r2SCAN predicts that an Y-for-Hf substitution next to a N-for-O substitution (Y_Hf–N_O) in hafnon (HfSiO₄) has a metastable transition level above valence band (+3/+2) of 0.55 eV.